DFT results

Within DFT (LDA), cobalt monogermanide (Pm3̄m, no. 221) is found to have a volume of the unit cell of 23.17 Å³, a number of formula units Z of 1 and a volume per atom of 11.59 Å³.
TiSiC2 (R3m) was studied in optB88-vdW, where its unit cell volume (hexagonal axes, 12 atoms) equals 144.6 Å³.
Ni₂SSe (P3m1, no. 156) was studied in rSCAN, where its unit-cell volume equals 67.92 Å³ and its number of formula units Z equals 1.
Sb₂SeS₂ (Pnma, no. 62) was studied in PBE+D3(BJ), where its unit cell volume (20 atoms) equals 487.0 Å³.
Within DFT-PBE, In4NP2As (R3m) is found to have a unit-cell volume (hexagonal axes) of 586.1 Å³ and a number of atoms in the cell of 24.
SrCd (Pm3̄m, no. 221) was studied in DFT-PBEsol, where its unit cell volume equals 62.97 Å³, its number of formula units Z equals 1 and its volume per atom equals 31.48 Å³.
Mo₂ReO₈ (C2/m, no. 12) was studied in r²SCAN+U, where its cell volume V equals 334.6 Å³ and its number of atoms in the cell equals 22.
Within r²SCAN+rVV10, BaMn₂Te₆ (I4/mmm, no. 139) is found to have a volume of the conventional unit cell (Z = 2) of 626.4 Å³.
Within DFT-r2SCAN, Li₂ScUS₄ (P2/m, no. 10) is found to have a conventional cell volume of 157.0 Å³ and a number of atoms in the cell of 8.
RuGe₂ (C2/m, no. 12) was studied in PET-OMAD-S (machine-learned potential), where its unit-cell volume equals 183.0 Å³ and its number of atoms in the cell equals 12.
Within PET-OMat-S (machine-learned potential), antifluorite sodium telluride is found to have a unit-cell volume of 394.7 Å³ and a number of formula units Z of 4.
Within DFT-r2SCAN, Hf₂ZrNi₄Si₄ (Immm, no. 71) is found to have a volume of the conventional unit cell (22 atoms) of 306.5 Å³ and a volume per atom of 13.93 Å³.
MoReSe₄ (P6̄m2, no. 187) was studied in PBE+D3(BJ), where its unit-cell volume equals 116.0 Å³ and its number of atoms in the cell equals 6.
Within MACE-MPA-0 (machine-learned potential), anatase (titanium dioxide) is found to have a unit cell volume of 141.7 Å³ and a number of atoms in the cell of 12.
Within DFT-PBE, NbMoAs2 (P21/m) is found to have a volume of the conventional unit cell (8 atoms) of 138.2 Å³.
Within DFT-PBEsol, Ca₄Sn₈Bi₅Sb₃ (Cm, no. 8) is found to have a cell volume V of 1117 Å³, a number of formula units Z of 2 and a volume per atom of 27.93 Å³.
CaLiP (P63/mmc) was studied in DFT (LDA), where its unit-cell volume equals 108.7 Å³ and its number of atoms in the cell equals 6.
FeNi₃ (Pmmm, no. 47) was studied in DFT (LDA), where its volume of the unit cell equals 40.86 Å³, its number of atoms in the cell equals 4 and its volume per atom equals 10.22 Å³.
Within SevenNet-0 (machine-learned potential), PbGeSi₂O₈ (C2/m, no. 12) is found to have a volume of the conventional unit cell of 238.6 Å³ and a number of atoms in the cell of 24.
BiSF (P3m1, no. 156) was studied in HSE06+D3 (remark: doubtful: it relaxed to a cell whose proportions differ from the given one's by over 8%), where its unit cell volume equals 64.28 Å³, its number of atoms in the cell equals 3 and its volume per atom equals 21.43 Å³.
YGe2 (I41/amd) was studied in DFT-HSE06, where its unit-cell volume equals 259.4 Å³ and its number of atoms in the cell equals 12.
FeCo5Ga2 (I4/mmm) was studied in DFT-r2SCAN, where its unit-cell volume (16 atoms) equals 185.3 Å³ and its volume per atom equals 11.58 Å³.
In₅As₄Sb (I4̄m2, no. 119) was studied in WC, where its volume of the unit cell equals 595.8 Å³ and its number of formula units Z equals 2.
Within MACE-MPA-0 (machine-learned potential), Ga₃Al₃NAs₅ (Pmm2, no. 25) is found to have a conventional cell volume (12 atoms) of 255.8 Å³.